Computed values

Task: estimate the DFT-PBEsol result for ZnLi2GeSe4 (#121).
Answer: cell volume V (16 atoms) 362.7 Å³

Q: What does DFT-r2SCAN give for AlOs3Sc2 (#194)?
A: The cell volume V is 197.6 Å³ and the number of atoms in the cell is 12.

Task: estimate the DFT-r2SCAN result for Bi2AuLa (#129).
Answer: cell volume V 225.4 Å³ and number of atoms in the cell 8

Task: estimate the PET-OMat-S (machine-learned potential) result for AgCuCd4 (C2/m).
Answer: cell volume V (12 atoms) 230.5 Å³ and volume per atom 19.21 Å³

Q: What does DFT-r2SCAN give for Hf2CrMn3 (R-3m)?
A: The cell volume V (hexagonal axes) is 279.4 Å³, the number of atoms in the cell is 18 and the volume per atom is 15.52 Å³.

Task: estimate the DFT-PBE result for AuIrGe2 (#31).
Answer: cell volume V (8 atoms) 138.2 Å³

Q: What does rev-vdW-DF2 give for Ge2SbGaS5 (P3m1)?
A: The cell volume V is 186.7 Å³, the number of formula units Z is 1 and the volume per atom is 20.74 Å³.

Q: What does OFR2 give for Y3Ga (Pm-3m)?
A: The cell volume V is 102.8 Å³, the number of atoms in the cell is 4 and the volume per atom is 25.70 Å³.

Task: estimate the DFT-PBEsol result for CuAu-ordered Ga2PAs (P-4m2).
Answer: cell volume V 85.36 Å³, number of formula units Z 1 and volume per atom 21.34 Å³

Task: estimate the DFT-r2SCAN result for Al4AsP3 (#38).
Answer: cell volume V (16 atoms) 336.8 Å³

Q: What does r²SCAN+rVV10 give for Hf2IBr3 (Cm)?
A: The cell volume V (12 atoms) is 324.2 Å³.

Q: What does DFT-PBEsol give for Co3SeSi2S (#160)?
A: The cell volume V (hexagonal axes) is 269.7 Å³ and the number of atoms in the cell is 21.

Task: estimate the r²SCAN+U result for AlNiFrF6 (#74).
Answer: cell volume V (36 atoms) 519.1 Å³ and volume per atom 14.42 Å³

Task: estimate the PET-MAD-S 1.6 (machine-learned potential) result for K2HOBr (P21/m).
Answer: cell volume V (10 atoms) 230.1 Å³

Q: What does DFT-PBE give for Pb2NbHfO6 (P4/mmm) (remark: doubtful)?
A: The cell volume V is 140.4 Å³ and the number of formula units Z is 1.

Task: estimate the DFT-r2SCAN result for FeTa3 (#223).
Answer: cell volume V 129.0 Å³, number of formula units Z 2 and volume per atom 16.13 Å³

Task: estimate the DFT-r2SCAN result for Sn3Pd2Ni6Sb (#25).
Answer: cell volume V (Z = 1) 192.8 Å³ and volume per atom 16.07 Å³

Q: What does MACE-MPA-0 (machine-learned potential) give for W2TaB6 (#166)?
A: The cell volume V (hexagonal axes, 27 atoms) is 240.1 Å³.

Q: What does DFT-HSE06 give for Ag2HgSiTe4 (I-42m)?
A: The cell volume V (16 atoms) is 506.4 Å³.

Q: What does DFT-r2SCAN give for AgPdLa3 (#12)?
A: The cell volume V (Z = 4) is 605.0 Å³.

Task: estimate the DFT-r2SCAN result for RuNb3 (#71).
Answer: cell volume V (Z = 2) 134.2 Å³

Q: What does DFT-PBEsol give for Nb2CaLi2O7 (#139)?
A: The cell volume V (Z = 2) is 277.0 Å³.

Q: What does vdW-DF3-opt2 give for Ag5CsTe3 (#136)?
A: The cell volume V (Z = 4) is 968.4 Å³.

Q: What does DFT-r2SCAN give for Lu2Sn2O7 (Fd-3m)?
A: The cell volume V (88 atoms) is 1093 Å³ and the volume per atom is 12.42 Å³.